TlSr2NbO6 (space group P21/c) by r2SCAN -> Tl RMS displacement per axis at 0 K 0.029 Å, Sr RMS displacement per axis at 0 K 0.042 Å, Nb RMS displacement per axis at 0 K 0.032 Å, O RMS displacement per axis at 0 K 0.062 Å
SrCaZnSbAs (space group Cmc2₁) by r2SCAN+rVV10 -> Sr RMS displacement per axis at 0 K 0.046 Å, Ca RMS displacement per axis at 0 K 0.052 Å, Zn RMS displacement per axis at 0 K 0.049 Å, Sb RMS displacement per axis at 0 K 0.038 Å, As RMS displacement per axis at 0 K 0.044 Å
Cs2PdAs2 (space group Cmcm) by r2SCAN+rVV10 -> Cs RMS displacement per axis at 0 K 0.051 Å, Pd RMS displacement per axis at 0 K 0.045 Å, As RMS displacement per axis at 0 K 0.049 Å
calcium gallate (CaGa₂O₄) (space group Fd3̄m) by r2SCAN -> Ca RMS displacement per axis at 0 K 0.045 Å, Ga RMS displacement per axis at 0 K 0.038 Å, O RMS displacement per axis at 0 K 0.056 Å
LiAsF₆·H₂O (space group Imma) by r2SCAN -> Li RMS displacement per axis at 0 K 0.094 Å, H RMS displacement per axis at 0 K 0.155 Å, As RMS displacement per axis at 0 K 0.041 Å, O RMS displacement per axis at 0 K 0.074 Å, F RMS displacement per axis at 0 K 0.070 Å
MgAl₂TeO₆ (space group C2/c) by r2SCAN -> Mg RMS displacement per axis at 0 K 0.052 Å, Al RMS displacement per axis at 0 K 0.043 Å, Te RMS displacement per axis at 0 K 0.031 Å, O RMS displacement per axis at 0 K 0.055 Å
CsAuF4 (space group Immm) by r2SCAN -> Cs RMS displacement per axis at 0 K 0.048 Å, Au RMS displacement per axis at 0 K 0.039 Å, F RMS displacement per axis at 0 K 0.077 Å
CaNi₂Si (space group P6₃/mmc) by r2SCAN -> Ca RMS displacement per axis at 0 K 0.055 Å, Ni RMS displacement per axis at 0 K 0.043 Å, Si RMS displacement per axis at 0 K 0.051 Å
MnP₂O₇ (space group P2₁) by r2SCAN+U -> Mn RMS displacement per axis at 0 K 0.035 Å, P RMS displacement per axis at 0 K 0.039 Å, O RMS displacement per axis at 0 K 0.057 Å
Li₄Ca₃Si₂N₆ (space group C2/m) by r2SCAN -> Li RMS displacement per axis at 0 K 0.077 Å, Ca RMS displacement per axis at 0 K 0.051 Å, Si RMS displacement per axis at 0 K 0.041 Å, N RMS displacement per axis at 0 K 0.055 Å